First-principles data

- Pb2FeNbO6 in I4/mmm, Bi substituting for Pb, 1 in 6: PBEsol+DMFT (remark: not the ground state) highest long-lived on-site d-electron moment in the paramagnetic (PM) phase 4.704 μB, largest equal-time local magnetic moment of any d shell 4.732 μB
- hexagonal YPO4 in P6222, at 600 K: r2SCAN meta-GGA cubic-to-harmonic force ratio in percent at classical thermal displacements 18, Γ_4ph as a percentage of Γ_total for heat-carrying phonons 16, percentage contribution of tunneling to thermal conductivity 26